First-principles data

Cs₄WO₅ (space group I4) was studied in SevenNet-l3i5 (machine-learned potential), where its unit cell volume (20 atoms) equals 501.5 Å³ and its volume per atom equals 25.07 Å³.